beta-Ga2O3 (space group C2/m), N on O's site next to S on O's site / PBE0 (remark: N_O–S_O(+5) may not be converged; the host may rearrange around N_O–S_O(+5); S_O(+4) may not be converged; the host may rearrange around S_O(+4)) / Eb (N_O^1+ + S_O^4+ → (N_O-S_O)^5+, isolated defects minus complex): 0.85 eV
CaCuP (space group P6_3/mmc), Sm at the Ca position, under the most favorable growth conditions for the defect / r2SCAN with HSE06 band edges / E_form (EF at midgap): 0.77 eV
Mg4In3Ge (space group P4/mmm) / HSE06 (remark: doubtful) / electronic density of states near the Fermi level (within about 0.2 eV): 0.317 states/eV per atom
tetragonal praseodymium orthovanadate (space group I4_1/amd), calculated at 600 K / r²SCAN / κph: 4.6 W m⁻¹ K⁻¹ / isotopically pure lattice thermal conductivity: 4.6 W m⁻¹ K⁻¹ / phonon thermal conductivity for a grain size of 100 nm: 3.6 W m⁻¹ K⁻¹ / lattice thermal diffusivity αL: 1.8 mm²/s / ρc_v: 2.54 MJ/(m³ K) / specific-heat-weighted anharmonic phonon linewidth in percent of frequency: 4.1
Zn3(OH)2F4 (space group Pnnm) / r2SCAN shifted to the HSE06 gap / long-wavelength index of refraction: 1.57 / electronic contribution to the dielectric constant: 2.46 / 589 nm refractive index: 1.58 / birefringence in the long-wavelength limit: 0.021 / birefringence value (Δn) at λ = 589 nm: 0.024 / constringence: 73
Y4CoPd3 (space group P4/mmm) / r²SCAN / E_form: -0.7 eV atom⁻¹
Ca2PdNbO6 (space group P21/m), at 600 K / r²SCAN / median free path of the heat carriers: 10 nm / median phonon group velocity (heat-carrying modes): 3.3 km/s / median lifetime of heat-carrying phonons: 2.9 ps
InxAl1−xSb (x = 0.0625)/In0.375Ga0.625As0.125Sb0.875 heterojunction, (001) orientation, at the in-plane lattice constant of AlP0.0625Sb0.9375 / HSE06 with spin–orbit coupling / electron barrier from In0.0625Al0.9375Sb into In0.375Ga0.625As0.125Sb0.875: -0.719 eV / hole barrier from In0.0625Al0.9375Sb into In0.375Ga0.625As0.125Sb0.875: -0.408 eV / theoretical energy gap of In0.0625Al0.9375Sb: 1.421 eV / theoretical energy gap of In0.375Ga0.625As0.125Sb0.875: 0.294 eV
CsAcTiS4 (space group P21/m) / r2SCAN+rVV10 shifted to the HSE06 gap / n(589 nm, E ⊥ ab): 2.25 / refractive index along the b axis at 589 nm: 2.30 / n (E ∥ a, λ = 589 nm): 2.38
zinc gallate (space group Imma) / r²SCAN / Froehlich coupling parameter of the electron polaron: 1.10 / electron polaron stabilization energy: 85 meV / polaron mass for electrons: 0.31 m_0 / Fröhlich electron-phonon coupling parameter for holes: 3.94 / polaron binding energy for holes: 318 meV / mean LO phonon frequency ωLO: 76 meV
Hf2Ga3Al (space group Cmmm) / r²SCAN / ⟨V_Bader⟩(Hf): 15.6 Å³ / ⟨V_Bader⟩(Ga): 19.0 Å³ / ⟨V_Bader⟩(Al): 15.2 Å³
Eu2PtCuAl4 (space group Amm2) / HSE06 / total magnetic moment per atom: 1.8 μB/atom